Calculated properties

In3AlAs4 [R-3m], in the In3AlP4 lattice; DFT (LDA) (remark: doubtful); DOS near E_F (about ±0.2 eV) 0.442 states/eV per atom